First-principles data

amorphous Ta73Hf19La8 oxide by r2SCAN+rVV10 (remark: a learned potential made the glass) → phonon entropy S_ph (T = 300 K) 2.53 k_B per atom, ZPE 69.8 meV atom⁻¹
La4Sb2PS in P2/m, monoclinic by r2SCAN+rVV10 → E_hull 44 meV atom⁻¹, cohesive energy per atom 5.46 eV atom⁻¹, electronic density of states at the Fermi level N(E_F) 0.30 per eV per atom, γ_band 5.68 mJ/(mol K²), crystallographic density D_x 5.88 g/cc, formation energy with SOC -1.818 eV atom⁻¹